CaMnCoP2 (#119) by SevenNet-0 (machine-learned potential) → cell volume V 144.6 Å³, number of atoms in the cell 10
Ta4Ge (#5) by r2SCAN → cell volume V (Z = 32) 2803 Å³, volume per atom 17.52 Å³
La2O(CN2)2 (#15) by r²SCAN+rVV10 → cell volume V 493.9 Å³, number of atoms in the cell 36
CsTaBr6 (#148) by PBE → cell volume V (hexagonal axes) 942.5 Å³, number of atoms in the cell 24, volume per atom 39.27 Å³
Ba2WS5 (Pnma) by r²SCAN+rVV10 → cell volume V 854.4 Å³, number of atoms in the cell 32
Ca3Sb (#164) by r2SCAN → cell volume V 148.3 Å³, number of atoms in the cell 4
LiH4GaO4 (P2/m) by PBE+D3 → cell volume V (Z = 1) 78.29 Å³
Pb3HgS4 (#123) by HISS → cell volume V 201.1 Å³, number of formula units Z 1